## LiIn3As2Te2 in P-4m2, no. 115
GGA-PBEsol results
lowest zone-centre optic mode frequency (negative when imaginary): 33.87 cm-1

## Sc4CO3 in Pm-3m, no. 221
r²SCAN results
heat of formation: -2.69 eV/atom

## YZrO3 in C2, no. 5, absolute temperature 300 K
r²SCAN results
frequency below which phonons contribute 50% of κ_L: 53 cm-1
frequency below which phonons contribute 90% of κ_L: 142 cm-1

## PdPtGa4 in P4/mmm, no. 123
r²SCAN results
interband contribution to ε_2 at 3 eV: 10
interband contribution to ε_2 at 5 eV: 4.0

## Pd5CuZn6 in Cmmm, no. 65
r²SCAN results
volume: 13.7 Å^3/atom

## Ba4SbCl5 in Immm, no. 71
HSE results
computed minimum direct band gap: 1.953 eV

## HfTiS4 in P-3m1, no. 164
r²SCAN0 results
computed E_gap: 2.00 eV

## Cu2TaF8 in P-3m1, no. 164
r²SCAN+U results
volume-normalized absorption cross section of a small nanosphere in water (400–700 nm): 1.0 μm²/μm³
volume-normalized absorption cross section of a small nanosphere in water (700–1350 nm): 5.2 μm²/μm³

## orthorhombic CrVO4 in Cmcm, start: r²SCAN
spin-polarised G0W0@r²SCAN results
energy of the lowest unoccupied d state above the CBM (G0W0 from r2SCAN): 0.00 eV

## MgCdTe2 in Pmn21, no. 31, magnesium-site nickel
HSE results
(0/-1) thermodynamic transition level above the valence band edge: 1.39 eV
(0/-1) thermodynamic transition level below the conduction band edge: 0.96 eV

## bilayer GeS
r²SCAN+rVV10 results
remark: this method failed a lab check: normal stiffness
k_n: 81.6 GPa/nm

## gamma''-NbNi3(101) surface in I4/mmm, no. 139, a half-occupied layer of Ni termination above Ni and Nb
r²SCAN results
specific surface energy: 2.93 J/m2

## Rb2MoO2F4 in Ama2, no. 40, oxygen monovacancy
r²SCAN with HSE06 band edges results
remark: further charges may be stable
N_unpaired (q = +2): 0.00
N_unpaired (q = +1): 1

## EuZnSn in Pnma, no. 62
r²SCAN results
remark: metallic, and in good metals electrons carry most of the heat
Pugh's ductility index (B/G): 1.42
longitudinal elastic wave velocity (v_l): 3.62 km/s
transverse acoustic velocity: 2.18 km/s
average acoustic velocity: 2.41 km/s
Debye characteristic temperature: 246 K
minimum lattice thermal conductivity κ_min: 0.52 W m⁻¹ K⁻¹

## CaTmCuSe3 in Cmcm, no. 63
r²SCAN results
electron effective mass along a: 0.34 m_e
effective mass of electrons along the crystallographic c axis: 1.1 m_e
effective mass of electrons along the crystallographic b axis: 1.3 m_e

## CaNb2N4 in Pnma, neutral N vacancy
r²SCAN results
vacancy-induced change in total magnetic moment: 0.00 μ_B